According to GGA-PBE, Cs₂RbBiF₆ (space group Fm-3m) has a unit cell volume (Z = 4) of 992.5 Å³ and a volume per atom of 24.81 Å³.

At the GGA-PBE level, Co₄HfTaSi₄ (space group Cmmm) shows a unit cell volume of 260.9 Å³ and a number of formula units Z of 2.

According to GGA-PBE, ordered Sn₀.₇₅Ge₀.₂₅O₂ (space group Immm) has a unit-cell volume of 285.2 Å³ and a number of atoms in the cell of 24.

At the GGA-PBEsol level, Cd₃Zn₄S₄Se₃ (space group R3m) shows a unit cell volume (hexagonal axes, 42 atoms) of 961.8 Å³.

According to r²SCAN, TiNi4Cu (space group F-43m) has a volume of the conventional unit cell (24 atoms) of 278.1 Å³.

According to LDA, Ta₃NbC₃Si (space group Immm) has a unit cell volume of 193.9 Å³ and a number of atoms in the cell of 16.

According to r2SCAN+rVV10, InSb₂Te₄ (space group R-3m) has a conventional cell volume (hexagonal axes, Z = 3) of 666.5 Å³.

At the r2SCAN+rVV10 level, antifluorite rubidium sulfide (space group Fm-3m) shows a unit cell volume (12 atoms) of 457.8 Å³ and a volume per atom of 38.15 Å³.

At the Stillinger-Weber (force field) level, Cd5Zn2Se3Te4 (space group R3m) shows a unit cell volume (hexagonal axes) of 1244 Å³, a number of atoms in the cell of 42 and a volume per atom of 29.61 Å³.

At the HSE level, AgLaPt₂Al₂ (space group P-3m1) shows a cell volume V of 116.3 Å³, a number of atoms in the cell of 6 and a volume per atom of 19.38 Å³.

According to TPSS, Bi₂Si₂O₇ (space group C2/m) has a unit cell volume (Z = 2) of 311.6 Å³.

At the GGA-PBEsol level, TiTaNbC₃ (space group I4mm) shows a unit cell volume (12 atoms) of 128.0 Å³ and a volume per atom of 10.67 Å³.

At the GGA-PBEsol level, In₄GaAlN₃As₃ (space group Cm) shows a cell volume V (24 atoms) of 464.5 Å³.

At the r²SCAN level, CaAuSn (space group F-43m) shows a volume of the conventional unit cell of 312.1 Å³ and a number of formula units Z of 4.

At the GGA-PBEsol level, Ti₂SnGeO₈ (space group Cmm2) shows a unit cell volume of 254.3 Å³, a number of formula units Z of 2 and a volume per atom of 10.60 Å³.

According to r2SCANh, TlAgSe2 (space group P-31m) has a cell volume (Z = 6) of 673.7 Å³.

At the GGA-PBEsol level, NaMgAsO₄ (space group I-4) shows a volume of the conventional unit cell of 214.8 Å³ and a number of atoms in the cell of 14.

According to r²SCAN, HoCuO₂ (space group R-3m) has a unit cell volume (hexagonal axes, Z = 3) of 180.2 Å³.

At the r²SCAN level, BaGdSb (space group I4/mmm) shows a unit cell volume (Z = 4) of 440.8 Å³ and a volume per atom of 36.73 Å³.

At the LDA level, TiTaAl₄ (space group Amm2) shows a cell volume V of 183.9 Å³ and a number of atoms in the cell of 12.

At the r2SCAN+rVV10 level, CuInSiGeO₆ (space group R3) shows a unit cell volume (hexagonal axes) of 279.6 Å³ and a number of formula units Z of 3.

At the rev-vdW-DF2 level, ordered Hg₀.₂Mg₀.₈S (space group I-4m2) shows a conventional cell volume of 482.1 Å³ and a number of atoms in the cell of 20.

According to r²SCAN, Zr₃Ru₄In (space group R-3m) has a volume of the unit cell (hexagonal axes) of 408.2 Å³, a number of atoms in the cell of 24 and a volume per atom of 17.01 Å³.

According to SG4, Sr3CdIn2 (space group P4/mmm) has a cell volume of 193.4 Å³ and a number of atoms in the cell of 6.

According to PET-OMat-S (machine-learned potential), Li₃ZnSc₈Ni₄ (space group I4/mmm) has a volume of the conventional unit cell of 582.2 Å³ and a number of formula units Z of 2.

According to r²SCAN, Li₇Pt₂As₃ (space group P3m1) has a volume of the conventional unit cell of 165.7 Å³, a number of atoms in the cell of 12 and a volume per atom of 13.81 Å³.

At the LDA level, In₄NPSbAs (space group I-4) shows a conventional cell volume (Z = 2) of 383.9 Å³.

At the r2SCAN+rVV10 level, PbNbS₂ (space group P6₃/mmc) shows a volume of the conventional unit cell of 173.4 Å³ and a number of formula units Z of 2.

According to GFN1-xTB (tight binding), Ga₄PAs₃ (space group Amm2) has a volume of the unit cell of 377.7 Å³ and a number of formula units Z of 2.

According to GGA-PBEsol, Cd₃HgSSe₃ (space group R3m) has a volume of the conventional unit cell (hexagonal axes, 24 atoms) of 657.7 Å³ and a volume per atom of 27.40 Å³.

At the GGA-PBEsol level, Fr₂CsAgF₆ (space group Fm-3m) shows a cell volume V of 883.7 Å³, a number of atoms in the cell of 40 and a volume per atom of 22.09 Å³.

At the GGA-PBEsol level, Ag₃AuS₂ (space group Ibam) shows a cell volume (24 atoms) of 496.7 Å³ and a volume per atom of 20.70 Å³.